DFT results

We ran r2SCAN+U on Mg₃₀FeSnO₃₂ (magnesium iron tin oxide) in #123 and found that its d_NN(Fe–O) is 1.96 Å, its d_NN(Mg–O) is 1.96 Å and its d_NN(Sn–O) is 2.29 Å.
We ran r²SCAN on BaSc₄S₆ (barium scandium sulfide) in #63 and found that its d_NN(Sc–S) is 2.51 Å and its d_NN(Ba–S) is 3.05 Å.
When Pd6Pt2Al in C2/m is calculated with r²SCAN, the d_NN(Pd–Al) is 2.58 Å, the NN Pd–Pd separation is 2.71 Å and the d_NN(Pd–Pt) is 2.72 Å.
We ran r²SCAN on TaRuAs (tantalum ruthenium arsenide) in #216 and found that its d_NN(Ru–As) is 2.57 Å and its d_NN(Ta–Ru) is 2.57 Å.
We ran r²SCAN on VCrMnGe (vanadium chromium manganese germanide) in #216 and found that its d_NN(Cr–Ge) is 2.52 Å, its d_NN(V–Cr) is 2.52 Å and its d_NN(V–Mn) is 2.52 Å.
When ordered LiMg₀.₅Cd₀.₅Bi in #115 is calculated with r2SCAN+rVV10, the d_NN(Li–Bi) is 2.92 Å, the d_NN(Mg–Bi) is 2.92 Å and the d_NN(Cd–Bi) is 2.96 Å.
We ran r²SCAN on Sr₂Sc₂Si₂O in #139 and found that its d_NN(Sc–O) is 2.19 Å, its d_NN(Sr–O) is 2.77 Å and its d_NN(Sc–Si) is 2.90 Å.
We ran r2SCAN+rVV10 on C₁₄H₂₄Si₂ in #12 and found that its d_NN(C–H) is 1.08 Å, its NN C–C separation is 1.22 Å and its d_NN(Si–C) is 1.84 Å.